DFT results

## Sc5IrPt4 (space group P4/mmm), 193Ir Mössbauer spectrum
DFT-r2SCAN results
Ir Mössbauer shift δ (w.r.t. Ir metal): 1.23 mm/s

## ordered La2Se0.5S2.5 (space group Immm)
r2SCAN+rVV10 results
hydrostatic pressure coefficient of the energy gap: -24.6 meV/GPa
theoretical V(dE_g/dV): 1.62 eV
theoretical derivative of the smallest direct gap with respect to ln V: 1.60 eV
K: 65.8 GPa

## Cu2Ti3O8 (space group C2/m)
DFT-r2SCAN results
m_n* at 28° to the bc-plane normal: 3.0 m_e
electron m* (∥ b): 3.4 m_e
electron effective mass at 28° from the c axis: 18 m_e

## GeSiO(PO4)2 (space group P1)
DFT-r2SCAN results
net spin moment: 0.00 Bohr magnetons per atom